Calculations on LiInO2 in I41/amd with DFT (LDA) yield a volume of the conventional unit cell (Z = 4) of 168.1 Å³. With PET-MAD-S 1.6 (machine-learned potential), we obtain for In3GaP4 in I422 a volume of the conventional unit cell of 316.5 Å³ and a number of atoms in the cell of 16. With DFT (LDA), we obtain for SrMgAsH in P3m1, No. 156 (remark: doubtful: it relaxed to a cell whose proportions differ from the given one's by over 8%) a volume of the conventional unit cell of 73.29 Å³ and a number of formula units Z of 1. With DFT-PBEsol, we obtain for the tungsten titanium oxide WTiO4 in Cm, No. 8 (remark: doubtful: the cell isn't fully relaxed) a volume of the conventional unit cell of 288.8 Å³ and a number of atoms in the cell of 24. With WC, we obtain for TiRuSi in Pnma a volume of the conventional unit cell of 171.4 Å³ and a number of formula units Z of 4. Calculations on CrSiAsO in Pmc2_1, No. 26 with DFT-r2SCAN yield a volume of the conventional unit cell of 255.5 Å³, a number of atoms in the cell of 16 and a volume per atom of 15.97 Å³. Calculations on CsRbCl2 in P4/mmm with DFT-PBEsol yield a volume of the conventional unit cell of 153.4 Å³ and a number of atoms in the cell of 4. Calculations on PtInTeO6 in P42nm with DFT-r2SCAN yield a volume of the conventional unit cell of 220.1 Å³ and a number of atoms in the cell of 18. With r2SCAN+rVV10, we obtain for In4SiTe3Se in Pa-3 a volume of the conventional unit cell (72 atoms) of 2160 Å³. With DFT-HSE06, we obtain for Li5Mn2P3O6 in P2, No. 3 a volume of the conventional unit cell (32 atoms) of 401.6 Å³. With DFT-PBEsol, we obtain for the strontium calcium silicide SrCaSi4 in I-4m2, No. 119 a volume of the conventional unit cell (12 atoms) of 252.2 Å³. Calculations on intermetallic Au4Ag in C2/m, No. 12 with PET-MAD-S 1.6 (machine-learned potential) yield a volume of the conventional unit cell of 177.4 Å³, a number of formula units Z of 2 and a volume per atom of 17.74 Å³. Calculations on Zr3SiO8 in Immm, No. 71 with DFT-PBEsol yield a volume of the conventional unit cell of 274.6 Å³, a number of formula units Z of 2 and a volume per atom of 11.44 Å³. Calculations on Rb4Na2AsP in P-6m2, No. 187 with DFT-HSE06 yield a volume of the conventional unit cell of 282.3 Å³ and a number of formula units Z of 1. With vdW-DF3-opt2, we obtain for coulsonite (FeV2O4) a volume of the conventional unit cell (56 atoms) of 581.3 Å³ and a volume per atom of 10.38 Å³. With SCAN, we obtain for Ca2GeSi in Amm2, No. 38 a volume of the conventional unit cell of 192.4 Å³, a number of formula units Z of 2 and a volume per atom of 24.05 Å³. With SevenNet-0 (machine-learned potential), we obtain for Pb3GeS4 in P4/mmm a volume of the conventional unit cell of 205.2 Å³ and a number of formula units Z of 1. Calculations on intermetallic YNi4In in F-43m, No. 216 with r2SCAN+rVV10 yield a volume of the conventional unit cell (Z = 4) of 337.3 Å³. Calculations on B1 radium selenide with DFT-PBEsol yield a volume of the conventional unit cell of 307.1 Å³ and a number of formula units Z of 4. With DFT-PBE, we obtain for the gold cadmium antimonide AuCdSb in F-43m, No. 216 a volume of the conventional unit cell (Z = 4) of 297.5 Å³. Calculations on zinc-blende ScN in F-43m with DFT (LDA) yield a volume of the conventional unit cell of 111.1 Å³ and a number of atoms in the cell of 8. With DFT-PBEsol, we obtain for NiO in R-3m a volume of the conventional unit cell (hexagonal axes, 6 atoms) of 52.46 Å³. Calculations on PbSO in P2_12_12, No. 18 with DFT (LDA) yield a volume of the conventional unit cell of 239.5 Å³, a number of formula units Z of 4 and a volume per atom of 19.95 Å³. Calculations on the lithium magnesium cobalt fluoride Li2MgCoF6 in R3, No. 146 with DFT-PBEsol yield a volume of the conventional unit cell (hexagonal axes, Z = 3) of 304.5 Å³.